Calculated properties

## orthorhombic TlAuSe (Cmcm)
r2SCAN results
net moment: 0.00 μB/formula unit

## mullite-type Al$_5$O$_6$(BO$_3$)
r2SCAN results
magnetic moment per formula unit: 0.00 μB

## rhombohedral Ti$_2$CuBe$_3$ (R$\bar{3}$m)
LDA results
total spin moment: 1.89 μB/formula unit

## Pu2Cl2F3 (C2/m)
r2SCAN results
magnetic moment: 0.00 μB/formula unit

## trigonal Nb$_2$MoReTe$_8$ (P3m1)
r2SCAN+rVV10 results
remark: another spin order may be lower
net magnetisation per formula unit: 2.04 μ_B

## KNiCrF6 (P2/m)
r2SCAN+U+rVV10 results
remark: the magnetic order is undecided
net moment per formula unit: 1.00 μB

## rhombohedral CaCdClF$_3$ (R3m)
r2SCAN results
magnetic moment: 0.00 μB/formula unit

## tetragonal NbV$_2$Ge$_2$ (P4/mbm)
PBE results
magnetic moment: 0.00 μB per formula unit

## NbSe2 (P-6m2)
r2SCAN+rVV10 results
magnetic moment per formula unit: 0.9 μB

## orthorhombic Ba$_2$YGa (Cmcm)
r2SCAN results
net magnetic moment: 0.00 μB/formula unit

## cubic Ti$_4$Ni$_2$C (Fd$\bar{3}$m)
r2SCAN results
net magnetic moment: 0.00 μB/formula unit

## monoclinic Ca$_2$PbBiMn$_5$AlO$_{16}$ (Pm)
r2SCAN+U+rVV10 results
remark: the magnetic order is undecided
total magnetic moment: 15.00 μB per formula unit

## tetragonal La$_2$ZnNiS$_5$ (I4/mmm)
r2SCAN+rVV10 results
total spin moment: 0.00 μB/formula unit

## tetragonal SrMgAg$_5$ (I$\bar{4}$m2)
r2SCAN results
magnetic moment: 0.00 μB/formula unit

## monoclinic K$_2$Cr$_2$GeSe$_6$ (C2/m)
r2SCAN+rVV10 results
total magnetic moment: 0.00 μB/formula unit

## triclinic Mo$_2$S$_3$ (P$\bar{1}$)
r2SCAN+rVV10 results
magnetic moment: 0.00 μB per formula unit

## half-Heusler ZrNiGe
r2SCAN+rVV10 results
magnetic moment per formula unit: 0.00 μB

## RuTa2O7F (Cmmm)
r2SCAN results
magnetic moment per formula unit: 0.00 μB

## monoclinic Tl$_3$Sr$_2$YO$_8$ (P2$_1$/m)
r2SCAN results
magnetic moment: 0.00 μB/formula unit

## hexagonal Fe$_2$BP$_3$O$_{12}$ (P6$_3$/m)
r2SCAN0 results
remark: in its own antiferromagnetic order
net moment per formula unit: 0.00 μB

## cubic NaVF$_6$ (Fm$\bar{3}$m)
r2SCAN+U results
total magnetic moment: 0.00 μB per formula unit

## cubic ZrCl (Fm$\bar{3}$m)
r2SCAN results
magnetic moment: 0.00 μB per formula unit

## FeRuPt2 (P4/mmm)
HSE06 results
remark: another spin order may be lower
total magnetic moment: 4.71 μB/formula unit

## Cs2UI5Br (I4mm)
rMS-RPBEl results
remark: another spin order may be lower
net magnetisation per formula unit: 2.00 μ_B

## monoclinic CoCl$_2$·2H$_2$O (C2/m)
r2SCAN+U+rVV10 results
magnetic moment per formula unit: 0.00 μB

## tetragonal Fe$_3$CoIn$_4$ (P4/mmm)
PBEsol results
remark: doubtful; another spin order may be lower
magnetic moment: 5.49 μB per formula unit

## hexagonal W$_3$TiC$_4$ (P$\bar{6}$m2)
HSE06 results
remark: another spin order may be lower
magnetic moment: 0.55 μB/formula unit

## cubic LiNbF$_6$ (Fm$\bar{3}$m)
r2SCAN results
net magnetic moment: 0.00 μB/formula unit

## rhombohedral HgMnSe$_2$ (R3m)
r2SCAN+rVV10 results
remark: not the ground state
magnetic moment per formula unit: 5.00 μB

## CaSc2FeO6 (R-3)
sX-LDA results
remark: another spin order may be lower
net moment per formula unit: 2.0 μB

## cubic Ba$_2$NiMoSe$_6$ (Fm$\bar{3}$m)
revTPSS results
remark: another spin order may be lower
magnetic moment per formula unit: 1.81 μB

## tetragonal Sc$_2$MoAg (P4/mmm)
r2SCAN results
magnetic moment: 0.00 μB/formula unit